DFT results

formula & space group & functional & result \\
\hline
La8GeSb3Te4 & R-3m & r²SCAN+rVV10 & ρλ along the worst axis 26.7 ×10⁻¹⁶ Ω m² \\
Na6CdF12 & R-3 & r2SCAN meta-GGA & ρλ along the worst axis 135 ×10⁻¹⁶ Ω m²; spin polarization of the current -100 % \\
Ba2NiSn3 & Fmmm & r2SCAN meta-GGA & ρλ along the worst axis 69.3 ×10⁻¹⁶ Ω m² \\
BaIn4Ga3 & P4/mmm & r2SCAN meta-GGA & ρλ along the worst axis 48.1 ×10⁻¹⁶ Ω m² \\
WMoCo2P4 & P-6m2 & r2SCAN meta-GGA & ρλ along the worst axis 13.1 ×10⁻¹⁶ Ω m² \\
Sr2Mg3Rh2 & C2/m & r2SCAN meta-GGA & ρλ along the worst axis 24.2 ×10⁻¹⁶ Ω m² \\
AgRhIO6 & P-31c & r2SCAN meta-GGA & ρλ along the worst axis 102 ×10⁻¹⁶ Ω m²; spin polarization of the current -96 % \\
Y2RuIr & P4/mmm & r2SCAN meta-GGA & ρλ along the worst axis 11.8 ×10⁻¹⁶ Ω m² \\
EuPt2H6 & P4/mmm & r2SCAN meta-GGA & ρλ along the worst axis 13.0 ×10⁻¹⁶ Ω m² \\
Fe2Pd4Pt3 & C2/m & r2SCAN meta-GGA & ρλ along the worst axis 15.0 ×10⁻¹⁶ Ω m²; spin polarization of the current 47 % \\
TiTa2NbB4 & Pmm2 & r2SCAN meta-GGA & ρλ along the worst axis 23.8 ×10⁻¹⁶ Ω m² \\
Tb2Pd2Pb & P4/mbm & r2SCAN meta-GGA & ρλ along the worst axis 19.4 ×10⁻¹⁶ Ω m² \\
Ca2Pd4AgGa3 & P-4m2 & r2SCAN meta-GGA & ρλ along the worst axis 16.3 ×10⁻¹⁶ Ω m² \\
TaCo2Ru & P4/mmm & r2SCAN meta-GGA & ρλ along the worst axis 13.2 ×10⁻¹⁶ Ω m² \\
Mn4Fe8GeSi3 & R-3m & r2SCAN meta-GGA & ρλ along the worst axis 204 ×10⁻¹⁶ Ω m² \\
Sc2Mn12Si7 & P-6 & r2SCAN meta-GGA & ρλ along the worst axis 66.4 ×10⁻¹⁶ Ω m²; spin polarization of the current -6 % \\